MnFe(PO4)2 in Pmn2_1 by r2SCAN+U and HSE06 → largest longitudinal e 0.46 C/m², largest longitudinal d 3.0 pC/N, largest shear d 1.9 pC/N, size of hydrostatic d 11.2 pC/N, largest longitudinal g 34.4 mV m/N, largest thickness coupling k2 2.5 %
Hg3Te2Br2 in I2_13 by r2SCAN+rVV10 and r2SCAN → largest longitudinal e 0.33 C/m², size of hydrostatic d 0.0 pC/N, largest longitudinal g 98.5 mV m/N, largest clamped film e31f 0.32 C/m², largest harvesting figure 0.6 GPa
YIn(PO4)2 in I-4m2 by r2SCAN → largest longitudinal e 0.18 C/m², largest longitudinal d 1.2 pC/N, largest shear d 2.8 pC/N, size of hydrostatic d 0.0 pC/N, largest longitudinal g 14.0 mV m/N, largest thickness coupling k2 0.1 %
NaBaBi in P-62m by r2SCAN+rVV10 and r2SCAN → largest longitudinal e 0.11 C/m², largest longitudinal d 3.4 pC/N, largest shear d 6.8 pC/N, size of hydrostatic d 0.0 pC/N, largest longitudinal g 22.9 mV m/N, largest thickness coupling k2 0.2 %
YAB (YAl3(BO3)4) by r2SCAN → largest longitudinal e 0.97 C/m², largest longitudinal d 5.7 pC/N, largest shear d 12.7 pC/N, size of hydrostatic d 0.0 pC/N, largest longitudinal g 56.6 mV m/N, largest thickness coupling k2 2.5 %
Zn2VN3 in Cmc2_1 by r2SCAN → largest longitudinal e 0.51 C/m², largest longitudinal d 3.7 pC/N, largest shear d 5.5 pC/N, size of hydrostatic d 0.8 pC/N, largest longitudinal g 23.8 mV m/N, largest thickness coupling k2 0.6 %
Ba3Ga2Ge4O14 in P321 by r2SCAN → largest longitudinal e 0.38 C/m², largest longitudinal d 4.1 pC/N, largest shear d 8.4 pC/N, size of hydrostatic d 0.0 pC/N, largest longitudinal g 43.4 mV m/N, largest thickness coupling k2 0.9 %
ZnGaAlS4 in I-4 by r2SCAN → largest longitudinal e 0.16 C/m², largest longitudinal d 1.8 pC/N, largest shear d 3.8 pC/N, size of hydrostatic d 0.0 pC/N, largest longitudinal g 25.7 mV m/N, largest thickness coupling k2 0.3 %
V3O4F2 in Pmn2_1 by PBEsol+U → largest longitudinal e 0.12 C/m², largest longitudinal d 1.4 pC/N, largest shear d 3.1 pC/N, size of hydrostatic d 0.3 pC/N, largest longitudinal g 6.0 mV m/N, largest thickness coupling k2 0.0 %
Ge(SO4)2 in R3 by r2SCAN → largest longitudinal e 0.23 C/m², largest longitudinal d 2.5 pC/N, largest shear d 8.2 pC/N, size of hydrostatic d 1.1 pC/N, largest longitudinal g 38.8 mV m/N, largest thickness coupling k2 0.8 %
KVO(PO4) in P2_12_12_1 by r2SCAN+U and HSE06 → largest longitudinal e 0.10 C/m², largest longitudinal d 2.1 pC/N, largest shear d 4.3 pC/N, size of hydrostatic d 0.0 pC/N, largest longitudinal g 43.1 mV m/N, largest thickness coupling k2 0.3 %